{"compound": "hexagonal Zr₄AuInC₂", "space_group": "P6̄m2", "method": "r²SCAN", "energy above the ground-state hull [meV per atom]": 51, "E_coh [eV atom⁻¹]": 6.27, "DOS(E_F) [per eV per atom]": 0.50, "bare Sommerfeld coefficient [mJ/(mol K²)]": 9.36, "crystallographic density D_x [g/cm³]": 8.21, "spin-orbit-corrected formation energy per atom [eV atom⁻¹]": -0.797}
{"compound": "tetragonal RhPd₁₂Ag₃", "space_group": "P4/mmm", "method": "r²SCAN", "energy above the ground-state hull [meV per atom]": 27, "E_coh [eV atom⁻¹]": 3.95, "DOS(E_F) [per eV per atom]": 0.98, "bare Sommerfeld coefficient [mJ/(mol K²)]": 37.1, "crystallographic density D_x [g/cm³]": 11.56}
{"compound": "monoclinic Y₈NiAu₂", "space_group": "C2/m", "method": "r²SCAN", "energy above the ground-state hull [meV per atom]": 62, "E_coh [eV atom⁻¹]": 4.44, "DOS(E_F) [per eV per atom]": 0.76, "bare Sommerfeld coefficient [mJ/(mol K²)]": 19.6, "crystallographic density D_x [g/cm³]": 6.58, "spin-orbit-corrected formation energy per atom [eV atom⁻¹]": -0.418}
{"compound": "cubic BaVO₃", "method": "r2SCAN+U", "energy above the ground-state hull [meV per atom]": 95, "DOS(E_F) [per eV per atom]": 0.30, "bare Sommerfeld coefficient [mJ/(mol K²)]": 3.50, "crystallographic density D_x [g/cm³]": 6.42}
{"compound": "orthorhombic SiAsSe", "space_group": "Pnna", "method": "r2SCAN+rVV10", "heat capacity at constant volume (50 K) [J/(mol K)]": 20.7, "heat capacity at constant volume (100 K) [J/(mol K)]": 39.3, "heat capacity at constant volume (200 K) [J/(mol K)]": 58.8, "heat capacity at constant volume (298 K) [J/(mol K)]": 66.3, "heat capacity at constant volume (600 K) [J/(mol K)]": 72.6, "heat capacity at constant volume (1000 K) [J/(mol K)]": 74.1}
{"compound": "orthorhombic HfPtSi", "space_group": "Pnma", "method": "GGA-PBEsol", "minimum optical phonon frequency ω_min at the Γ point (imaginary modes negative) [cm-1]": 77.19, "direction-averaged CLTE at 300 K [ppm/°C]": 7.605, "Gruneisen gamma at 300 K": 2.001, "heat capacity at constant pressure (300 K) [J/(mol K)]": 68.94, "entropy at 298.15 K [J/(mol K)]": 94.14}
{"compound": "orthorhombic Ag₃PSe₄", "space_group": "Pmn2₁", "method": "r²SCAN", "heat capacity at constant volume (50 K) [J/(mol K)]": 94.4, "heat capacity at constant volume (100 K) [J/(mol K)]": 144.0, "heat capacity at constant volume (200 K) [J/(mol K)]": 177.6, "heat capacity at constant volume (298 K) [J/(mol K)]": 188.8, "heat capacity at constant volume (600 K) [J/(mol K)]": 196.8, "heat capacity at constant volume (1000 K) [J/(mol K)]": 198.4}
{"compound": "tetragonal lanthanum dicarbide (LaC2)", "space_group": "I4/mmm", "method": "r2SCAN, harmonic", "first phonon band gap edge ratio from r2SCAN (upper/lower, 1 when there is no gap)": 2.02, "E_ZPE (r2SCAN) [meV per atom]": 73.6, "r²SCAN-calculated S_vib at 298 K [J/(mol K)]": 72.0, "measured": "standard entropy 17 cal/(mol K) (298 K)"}
{"compound": "TiMnCoRh", "space_group": "F-43m", "method": "r²SCAN", "energy above the ground-state hull [meV per atom]": 30, "E_coh [eV atom⁻¹]": 5.06, "DOS(E_F) [per eV per atom]": 0.39, "bare Sommerfeld coefficient [mJ/(mol K²)]": 3.72, "crystallographic density D_x [g/cm³]": 8.10}
{"compound": "trigonal Yb₂O₂Se (ytterbium oxyselenide)", "space_group": "P3̄m1", "method": "r²SCAN", "energy above the ground-state hull [meV per atom]": 0.0, "E_coh [eV atom⁻¹]": 5.44, "DOS(E_F) [per eV per atom]": 0.94, "bare Sommerfeld coefficient [mJ/(mol K²)]": 11.05, "crystallographic density D_x [g/cm³]": 9.13, "spin-orbit-corrected formation energy per atom [eV atom⁻¹]": -3.037}
{"compound": "tetragonal NiSiP₂", "space_group": "P4̄m2", "method": "r²SCAN", "energy above the ground-state hull [meV per atom]": 56, "E_coh [eV atom⁻¹]": 4.34, "DOS(E_F) [per eV per atom]": 0.40, "bare Sommerfeld coefficient [mJ/(mol K²)]": 3.72, "crystallographic density D_x [g/cm³]": 3.70}
{"compound": "Y7Sc", "space_group": "Fm-3m", "method": "r²SCAN", "energy above the ground-state hull [meV per atom]": 76, "E_coh [eV atom⁻¹]": 4.03, "DOS(E_F) [per eV per atom]": 1.30, "bare Sommerfeld coefficient [mJ/(mol K²)]": 24.40, "crystallographic density D_x [g/cm³]": 4.22}
{"compound": "Ca3Pd4Sn7", "space_group": "C2/m", "method": "r²SCAN", "energy above the ground-state hull [meV per atom]": 48, "E_coh [eV atom⁻¹]": 3.87, "DOS(E_F) [per eV per atom]": 0.41, "bare Sommerfeld coefficient [mJ/(mol K²)]": 13.7, "crystallographic density D_x [g/cm³]": 7.14, "spin-orbit-corrected formation energy per atom [eV atom⁻¹]": -0.616}
{"compound": "orthorhombic VW₂B₄", "space_group": "Immm", "method": "r²SCAN", "energy above the ground-state hull [meV per atom]": 32, "E_coh [eV atom⁻¹]": 7.01, "DOS(E_F) [per eV per atom]": 0.31, "bare Sommerfeld coefficient [mJ/(mol K²)]": 5.04, "crystallographic density D_x [g/cm³]": 11.79, "spin-orbit-corrected formation energy per atom [eV atom⁻¹]": -0.512}
{"compound": "hexagonal close-packed iridium (Ir)", "method": "LDA", "minimum optical phonon frequency ω_min at the Γ point (imaginary modes negative) [cm-1]": 130.2, "direction-averaged CLTE at 300 K [ppm/°C]": 6.138, "basal-plane linear expansion coefficient α_⊥ at 300 K [ppm/°C]": 6.131, "linear thermal expansivity along c at 300 K [ppm/°C]": 6.154, "Gruneisen gamma at 300 K": 2.532, "heat capacity at constant pressure (300 K) [J/(mol K)]": 25.09, "measured": "Ir (Fm-3m): linear thermal expansion coefficient 6.6 10⁻⁶/K (polycrystal, 291 to 373 K), Grüneisen parameter 1.97, heat capacity 24.9 J/(mol K) (300 K); Ir (fcc, Fm-3m): linear thermal expansion coefficient 6.5 10⁻⁶/K (293 to 373 K), linear thermal expansion coefficient 6.4 10⁻⁶/K"}
{"compound": "Li2Cu2UTe4", "space_group": "C2/m", "method": "r2SCAN+rVV10", "energy above the ground-state hull [meV per atom]": 48, "E_coh [eV atom⁻¹]": 3.77, "DOS(E_F) [per eV per atom]": 0.26, "bare Sommerfeld coefficient [mJ/(mol K²)]": 5.58, "crystallographic density D_x [g/cm³]": 6.48, "spin-orbit-corrected formation energy per atom [eV atom⁻¹]": -0.709}
{"compound": "monoclinic Mg₃(AsO₄)₂ (magnesium arsenate)", "space_group": "P2₁/c", "method": "r²SCAN", "phonon entropy S_ph(50 K) [J/(mol K)]": 10, "phonon entropy S_ph(100 K) [J/(mol K)]": 47, "phonon entropy S_ph(200 K) [J/(mol K)]": 136, "phonon entropy S_ph(298 K) [J/(mol K)]": 218, "phonon entropy S_ph(600 K) [J/(mol K)]": 403, "phonon entropy S_ph(1000 K) [J/(mol K)]": 558, "measured": "Mg3(AsO4)2 (phase not stated): standard entropy 53.8 cal/(mol K)"}
{"compound": "tetragonal HfZrAu₄", "space_group": "P4/mmm", "method": "r²SCAN", "energy above the ground-state hull [meV per atom]": 0.0, "E_coh [eV atom⁻¹]": 4.91, "DOS(E_F) [per eV per atom]": 0.39, "bare Sommerfeld coefficient [mJ/(mol K²)]": 5.46, "crystallographic density D_x [g/cm³]": 15.77, "spin-orbit-corrected formation energy per atom [eV atom⁻¹]": -0.650}
{"compound": "tetragonal Ti₄VN₄", "space_group": "I4/m", "method": "PBEsol+DMFT", "γ [mJ/(mol K²)]": 18.774}
{"compound": "orthorhombic LaSbTe₃", "space_group": "Cmcm", "method": "PET-MAD, harmonic, at constant volume, on a structure that the potential relaxed and DFT didn't", "harmonic heat capacity at 298 K by a learned potential [J/(mol K)]": 122.5}
{"compound": "tetragonal Ba₂AgAu₄In₃", "space_group": "P4̄m2", "method": "r²SCAN", "energy above the ground-state hull [meV per atom]": 35, "E_coh [eV atom⁻¹]": 3.36, "DOS(E_F) [per eV per atom]": 0.50, "bare Sommerfeld coefficient [mJ/(mol K²)]": 11.9, "crystallographic density D_x [g/cm³]": 9.65, "spin-orbit-corrected formation energy per atom [eV atom⁻¹]": -0.586}
{"compound": "monoclinic Ba₄SnTeI₂", "space_group": "P2/m", "method": "r2SCAN+rVV10", "energy above the ground-state hull [meV per atom]": 13, "E_coh [eV atom⁻¹]": 3.83, "DOS(E_F) [per eV per atom]": 0.13, "bare Sommerfeld coefficient [mJ/(mol K²)]": 2.40, "crystallographic density D_x [g/cm³]": 4.82, "spin-orbit-corrected formation energy per atom [eV atom⁻¹]": -1.600}
{"compound": "orthorhombic Fe₂NiZnN", "space_group": "Cmmm", "method": "r²SCAN", "energy above the ground-state hull [meV per atom]": 45, "E_coh [eV atom⁻¹]": 4.17, "DOS(E_F) [per eV per atom]": 0.49, "bare Sommerfeld coefficient [mJ/(mol K²)]": 5.75, "crystallographic density D_x [g/cm³]": 7.62}
{"compound": "Sr5Cr2N6", "space_group": "C2/c", "method": "r²SCAN", "phonon entropy S_ph(50 K) [J/(mol K)]": 31, "phonon entropy S_ph(100 K) [J/(mol K)]": 100, "phonon entropy S_ph(200 K) [J/(mol K)]": 225, "phonon entropy S_ph(298 K) [J/(mol K)]": 324, "phonon entropy S_ph(600 K) [J/(mol K)]": 525, "phonon entropy S_ph(1000 K) [J/(mol K)]": 685}
{"compound": "orthorhombic BaIrIn₂", "space_group": "Cmcm", "method": "r²SCAN", "phonon entropy S_ph(50 K) [J/(mol K)]": 33.2, "phonon entropy S_ph(100 K) [J/(mol K)]": 82.8, "phonon entropy S_ph(200 K) [J/(mol K)]": 145.6, "phonon entropy S_ph(298 K) [J/(mol K)]": 184.4, "phonon entropy S_ph(600 K) [J/(mol K)]": 253.2, "phonon entropy S_ph(1000 K) [J/(mol K)]": 304.0}
{"compound": "orthorhombic La₂NiPd", "space_group": "Amm2", "method": "r²SCAN", "energy above the ground-state hull [meV per atom]": 19, "E_coh [eV atom⁻¹]": 4.69, "DOS(E_F) [per eV per atom]": 0.74, "bare Sommerfeld coefficient [mJ/(mol K²)]": 7.00, "crystallographic density D_x [g/cm³]": 7.58}
{"compound": "monoclinic RbIn₃S₅", "space_group": "P2/m", "method": "r2SCAN+rVV10", "heat capacity at constant volume (50 K) [J/(mol K)]": 74.7, "heat capacity at constant volume (100 K) [J/(mol K)]": 137.7, "heat capacity at constant volume (200 K) [J/(mol K)]": 191.7, "heat capacity at constant volume (298 K) [J/(mol K)]": 208.8, "heat capacity at constant volume (600 K) [J/(mol K)]": 220.5, "heat capacity at constant volume (1000 K) [J/(mol K)]": 223.2}
{"compound": "tetragonal MnRh₂Ir", "space_group": "I4̄m2", "method": "r²SCAN", "energy above the ground-state hull [meV per atom]": 15, "E_coh [eV atom⁻¹]": 5.54, "DOS(E_F) [per eV per atom]": 1.10, "bare Sommerfeld coefficient [mJ/(mol K²)]": 10.36, "crystallographic density D_x [g/cm³]": 13.62, "spin-orbit-corrected formation energy per atom [eV atom⁻¹]": -0.234}
{"compound": "Ti2Pt4Zn3", "space_group": "C2/m", "method": "r²SCAN", "energy above the ground-state hull [meV per atom]": 36, "E_coh [eV atom⁻¹]": 4.84, "DOS(E_F) [per eV per atom]": 0.39, "bare Sommerfeld coefficient [mJ/(mol K²)]": 8.28, "crystallographic density D_x [g/cm³]": 13.48, "spin-orbit-corrected formation energy per atom [eV atom⁻¹]": -0.770}
{"compound": "orthorhombic Ni₅Al₇", "space_group": "Amm2", "method": "PBEsol+DMFT", "γ [mJ/(mol K²)]": 14.27}
{"compound": "rhombohedral BiCuP₂Se₆", "space_group": "R3̄", "method": "r2SCAN+rVV10", "heat capacity at constant volume (50 K) [J/(mol K)]": 98, "heat capacity at constant volume (100 K) [J/(mol K)]": 163, "heat capacity at constant volume (200 K) [J/(mol K)]": 212, "heat capacity at constant volume (298 K) [J/(mol K)]": 230, "heat capacity at constant volume (600 K) [J/(mol K)]": 244, "heat capacity at constant volume (1000 K) [J/(mol K)]": 247}
{"compound": "monoclinic FrPtSb", "space_group": "P2₁/c", "method": "r2SCAN+rVV10", "energy above the ground-state hull [meV per atom]": 0.0, "DOS(E_F) [per eV per atom]": 0.25, "bare Sommerfeld coefficient [mJ/(mol K²)]": 1.80, "crystallographic density D_x [g/cm³]": 8.56, "spin-orbit-corrected formation energy per atom [eV atom⁻¹]": -0.503}